| Crystal | Space group | Theory | Result |
|---|---|---|---|
| CsRbK4O3 | I4mm, #107 | r2SCAN | calculated band gap 2.46 eV |
| TiC/HfO2(2.5 nm)/SiO2(0.7 nm) MOS structure whose oxygen and contact planes respectively contain 2 N and 4 Ga | - | PBE | work of separation 3.76 J m⁻² |